DFT results

crystal; space group; system; functional; remark; result
Lu2C3N6; C2/m, No. 12; -; SevenNet-0 (machine-learned potential); -; frequency of the lowest Γ-point optical mode (negative values denote imaginary frequencies) 75.35 cm-1
NaLuBi2O6; R3, No. 146; -; PBEsol; -; frequency of the lowest Γ-point optical mode (negative values denote imaginary frequencies) 106.4 cm-1
In2GaN3; P-3m1; at 10 GPa; PBEsol; -; "frequency of the lowest Γ-point optical mode (negative values denote imaginary frequencies) 118.8 cm-1; directionally averaged lattice thermal conductivity κL at room temperature 8.707 W/m-K; phonon thermal conductivity perpendicular to the c-axis at room temperature 8.168 W/m-K; c-axis lattice thermal conductivity at room temperature 9.784 W/m-K; orientation-averaged phonon thermal conductivity at room temperature for isotopically pure material 8.728 W/m-K"
SrCa4S5; C2/m; -; PBEsol; -; frequency of the lowest Γ-point optical mode (negative values denote imaginary frequencies) 101.5 cm-1
SnGe; P3m1; -; PBEsol; -; frequency of the lowest Γ-point optical mode (negative values denote imaginary frequencies) 33.82 cm-1
InAl5As3P3; P3m1, No. 156; -2% equibiaxial strain in (0001); HSE06; -; frequency of the lowest Γ-point optical mode (negative values denote imaginary frequencies) 39.74 cm-1
chalcopyrite CuBSe2; -; -4.5% equibiaxial strain in (100); vdW-DF-cx; -; frequency of the lowest Γ-point optical mode (negative values denote imaginary frequencies) 12.06 cm-1
B4N2PAs; P3m1, No. 156; at 3 GPa; HISS; -; frequency of the lowest Γ-point optical mode (negative values denote imaginary frequencies) 145.0 cm-1
LiTiPtGa; F-43m; -; PBEsol; -; "frequency of the lowest Γ-point optical mode (negative values denote imaginary frequencies) 177.3 cm-1; relative permittivity εr (electronic contribution, averaged over directions) 20.19; n∞ (orientational average) 4.493; double refraction (ne − no) 0.000"
MnFe2; Cmcm, No. 63; -; MACE-MPA-0 (machine-learned potential); -; frequency of the lowest Γ-point optical mode (negative values denote imaginary frequencies) 113.7 cm-1
LuNi4Au; F-43m, No. 216; constrained to the HfNi4Au lattice; HSE06; -; frequency of the lowest Γ-point optical mode (negative values denote imaginary frequencies) 122.9 cm-1
Rb2TlRhF6; Fm-3m, No. 225; -; PBEsol; -; frequency of the lowest Γ-point optical mode (negative values denote imaginary frequencies) -70.76 cm-1
AlCoIrNi; Pmmm, No. 47; -; r²SCAN; doubtful; frequency of the lowest Γ-point optical mode (negative values denote imaginary frequencies) 151.4 cm-1
stannite-type CZTSe; -; +1% equibiaxial strain in (110); r²SCAN; -; frequency of the lowest Γ-point optical mode (negative values denote imaginary frequencies) 60.36 cm-1
MoS3 (molybdenum trisulfide); Imma, No. 74; +2% (001) biaxial strain, out-of-plane dimension fixed; HSE06; -; frequency of the lowest Γ-point optical mode (negative values denote imaginary frequencies) -283.1 cm-1
Mn3HgS2Se2; R3m, No. 160; -; PBEsol; not the ground state; frequency of the lowest Γ-point optical mode (negative values denote imaginary frequencies) 23.44 cm-1
BN (boron nitride); P-6m2, No. 187; -4.5% strain applied along the [1-100] axis; rVV10; -; frequency of the lowest Γ-point optical mode (negative values denote imaginary frequencies) 37.75 cm-1
Ba2InPO6; Fm-3m; +0.75% biaxial strain in the (001) plane; r²SCAN; -; frequency of the lowest Γ-point optical mode (negative values denote imaginary frequencies) 140.8 cm-1
Ti2Ni2Au; P4/mbm, No. 127; -; EAM (force field); -; frequency of the lowest Γ-point optical mode (negative values denote imaginary frequencies) 19.74 cm-1
HfTi2V6Mn3; Immm; -3.6% biaxial strain in the (001) plane; r²SCAN; -; frequency of the lowest Γ-point optical mode (negative values denote imaginary frequencies) 138.2 cm-1
alpha-nitrogen; Pa-3, No. 205; at 1 GPa; rVV10; doubtful: the result may have an error that comes from the set-up or the analysis; frequency of the lowest Γ-point optical mode (negative values denote imaginary frequencies) -27.50 cm-1
VRu2Hg; Fm-3m, No. 225; at 10 GPa; PBEsol; -; frequency of the lowest Γ-point optical mode (negative values denote imaginary frequencies) 141.7 cm-1
Ti3CuAl2; P2/m, No. 10; -; PBEsol; -; "frequency of the lowest Γ-point optical mode (negative values denote imaginary frequencies) 123.3 cm-1; λep 0.452; electron mean free path (EMFP) at room temperature 3.334 nm"
SrPtGa2; R-3m, No. 166; -; PBEsol; -; frequency of the lowest Γ-point optical mode (negative values denote imaginary frequencies) 66.60 cm-1